Computed values

HoBi2O4Br in P4/mmm, electrons by HSE06 hybrid DFT -> highest power factor over relaxation time (300 K) 2.3 ×10¹⁰ W/(m K² s), highest power factor over relaxation time (600 K) 6.4 ×10¹⁰ W/(m K² s), highest power factor over relaxation time (900 K) 12 ×10¹⁰ W/(m K² s)
MgS in R3m, electrons by r2SCAN+SOC -> highest power factor over relaxation time (900 K) 33 ×10¹⁰ W/(m K² s)
HfTi2Al in No. 63 by r2SCAN meta-GGA -> field gradient Vzz (Hf) -6.73 ×10²¹ V/m², field gradient's asymmetry (Hf) 0.63, quadrupole coupling size (Hf) 548 MHz, highest NQR line (Hf) 113 MHz, field gradient Vzz (Ti) -2.24 ×10²¹ V/m², field gradient's asymmetry (Ti) 0.48
FrZn4P3 in No. 123 by r2SCAN meta-GGA -> field gradient Vzz (Fr) -13.3 ×10²¹ V/m², field gradient's asymmetry (Fr) 0.00, field gradient Vzz (Zn) -5.71 ×10²¹ V/m², field gradient's asymmetry (Zn) 0.49, quadrupole coupling size (Zn) 16.9 MHz, highest NQR line (Zn) 4.85 MHz
CdI2-type silicon(IV) sulfide, uniaxial strain ε = +0.75% along [11-20] by HSE06+D3(BJ) -> lowest optical phonon at the zone centre (negative if imaginary) 249.7 cm⁻¹
RbLi2AcI6 in No. 148 by r2SCAN+rVV10 -> cohesive energy 3.23 eV/atom, density 4.03 g/cm³, formation energy with spin-orbit coupling -1.552 eV/atom
HfCo4Ga in No. 216 by r2SCAN meta-GGA -> field gradient Vzz (Hf) 0.00 ×10²¹ V/m², field gradient Vzz (Co) -5.06 ×10²¹ V/m², field gradient's asymmetry (Co) 0.00, quadrupole coupling size (Co) 51.3 MHz, highest NQR line (Co) 11.0 MHz, field gradient Vzz (Ga) 0.00 ×10²¹ V/m²
Y2Pd in No. 139 by r2SCAN meta-GGA -> net moment 0.38 μB per atom
Li3N in P6/mmm by HSE06 hybrid DFT -> theoretical least direct gap 2.22 eV
VNiSi in No. 62 by r2SCAN meta-GGA -> plasma frequency 0.88 eV, rms Fermi velocity 1.51 ×10⁵ m/s, resistivity times mean free path 107 ×10⁻¹⁶ Ω m², lowest plasma frequency 0.73 eV, highest plasma frequency 1.09 eV, resistivity times mean free path along best axis 73.3 ×10⁻¹⁶ Ω m²
BaCa6V4O17 in R-3m, electrons by HSE06+SOC (remark: The electrons are so heavy that they may hop rather than move in bands, which the calculation assumes) -> Seebeck coefficient at 900 K (doping 1e+18 per cm³) -861 μV/K, Seebeck coefficient at 900 K (doping 1e+19 per cm³) -663 μV/K, Seebeck coefficient at 900 K (doping 1e+20 per cm³) -464 μV/K, Seebeck coefficient at 900 K (doping 1e+21 per cm³) -264 μV/K
tripotassium sodium diselenate in No. 15 by r2SCAN meta-GGA -> energy of formation -1.54 eV per atom
CaAg2Au2 in I4/mmm by r2SCAN meta-GGA -> plasma frequency 5.82 eV, rms Fermi velocity 9.10 ×10⁵ m/s, resistivity times mean free path 14.1 ×10⁻¹⁶ Ω m², lowest plasma frequency 4.68 eV, highest plasma frequency 7.61 eV, resistivity times mean free path along best axis 8.19 ×10⁻¹⁶ Ω m²
Ni2AgCu5 in C2/m, +2% biaxial strain in the (010) plane by r2SCAN meta-GGA (remark: doubtful) -> energy relative to the unstrained cell 7.796 meV/atom, mean in-plane stress, positive in tension 5.202 GPa
Ti5TaC4 in No. 12 by r2SCAN meta-GGA -> volume 12.3 Å³ per atom
SnAs3Te6 in No. 11 by r2SCAN+rVV10 -> bulk modulus 24 GPa
amorphous Ta43Zr27Bi24Ga6 oxide by r2SCAN with HSE06's shift (remark: a learned potential made the glass) -> theoretical Tauc gap 4.273 eV, refractive index at 633 nm 2.202
Ta2Ir5Si in Pbam by r2SCAN meta-GGA -> volume 14.8 Å³ per atom
Pd2NiPtSi2 in No. 115, (1,1) superlattice by MACE-MPA-0 (machine-learned potential) -> energy of formation -0.65 eV per atom
Au3Ag2Bi3 in No. 193 by HSE06 hybrid DFT -> density of states within about 0.4 eV of the Fermi level 0.328 states/eV per atom
Pb(SeO3)2 in No. 14 by r2SCAN meta-GGA -> electrons per atom (filled shells, Pb 6s) 0.9, band centre from the valence band top (filled shells, Pb 6s) -7.41 eV, electrons per atom (filled shells, Pb 6p) 0.9, band centre from the valence band top (filled shells, Pb 6p) -4.32 eV, electrons per atom (filled shells, Se 4p) 2.1, band centre from the valence band top (filled shells, Se 4p) -4.51 eV
copper indium phosphorus selenide in No. 163 by r2SCAN+rVV10 shifted to the HSE06 gap -> theoretical onset above band gap 0.44 eV, onset of direct absorption at 10 per μm 2.48 eV, direct absorption at 589 nm 4.5 per μm, efficiency of an ideal solar cell 0.5 μm thick by direct absorption 21.6 %
Ca2MnO3 in No. 164 by r2SCAN+U -> bulk modulus 129 GPa
Mg2Au8Ge in No. 71 by r2SCAN meta-GGA -> electrons per atom (filled shells, Au 5d) 9.8, band centre from the Fermi level (filled shells, Au 5d) -4.71 eV, electrons per atom (filled shells, Ge 4s) 1.7, band centre from the Fermi level (filled shells, Ge 4s) -9.08 eV, electrons per atom (filled shells, Ge 4p) 3.1, band centre from the Fermi level (filled shells, Ge 4p) -4.49 eV
MgZr4 in No. 87 by r2SCAN meta-GGA -> mean Bader charge (Mg) 1.37 e, mean Bader charge (Zr) -0.33 e
Tl4GaI5 in No. 79 by r2SCAN+rVV10 -> electrons per atom (filled shells, I 5p) 5.2, band centre from the valence band top (filled shells, I 5p) -1.97 eV
Sc5Sn3 on AlAs(110) by r2SCAN meta-GGA -> interface energy -0.28 J/m²
P63/mmc NiAs(10-10) on P-4m2 InGaP2(100) [zincblende (110)] by r2SCAN+rVV10 (remark: this method failed a lab check: work of separation) -> work of separation 0.888 J/m²
EuFe4Cm3O12 in Pm by HSE06 hybrid DFT -> theoretical band gap 2.36 eV
C8H16Cl2S2Se in No. 15 by r2SCAN+rVV10 -> bulk modulus 14 GPa
FrLuMo2O8 in No. 164 by r2SCAN+U -> rms displacement at 298 K (O, c) 0.176 Å, rms displacement at 298 K (O, perpendicular to c) 0.173 Å
CaPb3Se4 in No. 65 by DFT (PBEsol) -> lowest optical phonon at the zone centre (negative if imaginary) 37.30 cm⁻¹